* RaCuScSe3 (Cmcm): r²SCAN+rVV10 formation energy -1.71 eV/atom